First-principles data

crystal & method & remark & theoretical band gap of the dielectric [eV] \\
\hline
a-Nb0.6Ta0.4O2.5 on a 4H-SiC substrate & dielectric-dependent PBE0 & a learned potential made the glass & 5.056 \\